DFT results

| Formula | Symmetry | Method | Result |
|---|---|---|---|
| Cu2CdO4 | I41/a | r²SCAN+U | cell volume 298.8 Å³; number of formula units Z 4 |
| Sc2GaY2N5 | I4/mmm | LAK | cell volume V 257.8 Å³; number of atoms in the cell 20; volume per atom 12.89 Å³ |
| RbAuS | Cmcm | vdW-DF-cx | conventional cell volume (Z = 4) 349.2 Å³ |
| B4PN3 | P-43m | PBE+D3(BJ) | unit cell volume (Z = 1) 58.26 Å³; volume per atom 7.282 Å³ |
| MgLa6Al | P4/mmm | PET-OMAD-S (machine-learned potential) | volume of the unit cell 243.8 Å³; number of formula units Z 1; volume per atom 30.48 Å³ |
| NaLi2As | R3m | SG4 | conventional cell volume (hexagonal axes) 246.8 Å³; number of formula units Z 3; volume per atom 20.57 Å³ |
| GaFe3O6 | R3 | SevenNet-0 (machine-learned potential) | unit cell volume (hexagonal axes, Z = 3) 314.2 Å³; volume per atom 10.47 Å³ |
| YSc3GaN5 | R3m | LDA | conventional cell volume (hexagonal axes, 30 atoms) 334.3 Å³ |
| Nd2W2O7(TeO3)2 | P-1 | r²SCAN | unit-cell volume (38 atoms) 530.9 Å³ |
| In2CO | P-6m2 | PBEsol | cell volume (Z = 1) 62.65 Å³; volume per atom 15.66 Å³ |
| Th2CCl3 | C2/m | r²SCAN+rVV10 | cell volume 613.4 Å³; number of atoms in the cell 24; volume per atom 25.56 Å³ |
| Fe4Co | R-3m | r²SCAN | conventional cell volume (hexagonal axes) 172.9 Å³; number of atoms in the cell 15; volume per atom 11.53 Å³ |
| HfPt2Se4TeS | P1 | rev-vdW-DF2 | cell volume (Z = 2) 417.6 Å³ |
| Rb2LaCeTe4 | P2/m | r²SCAN+rVV10 | cell volume (8 atoms) 320.8 Å³ |
| KHS | R3m | HSE06 | volume of the conventional unit cell (hexagonal axes) 214.0 Å³; number of atoms in the cell 9 |
| PtCuO2 | R-3m | PBEsol | unit cell volume (hexagonal axes) 131.3 Å³; number of formula units Z 3 |
| Hf6FeSn2 | P-62m | PBEsol | conventional cell volume (9 atoms) 181.1 Å³; volume per atom 20.12 Å³ |
| C14 ScFe2 | - | MS2 | conventional cell volume 166.1 Å³; number of atoms in the cell 12 |
| Ca2CdTeO6 | R3 | r²SCAN+D4 | volume of the unit cell (hexagonal axes, Z = 3) 392.4 Å³ |
| MnSi(BO3)2 | R-3 | r²SCAN+U | unit cell volume (hexagonal axes) 260.1 Å³; number of atoms in the cell 30 |
| RbTlS | P3m1 | LDA | cell volume (Z = 1) 93.08 Å³ |
| Ge2Te3 | P-31m | rev-vdW-DF2 | unit-cell volume (Z = 2) 295.2 Å³; volume per atom 29.52 Å³ |
| NbMo3Co3 | P-6m2 | SOGGA | cell volume V (7 atoms) 91.78 Å³; volume per atom 13.11 Å³ |
| Mg2ZnP2 | P3m1 | r²SCAN | cell volume V (5 atoms) 91.15 Å³ |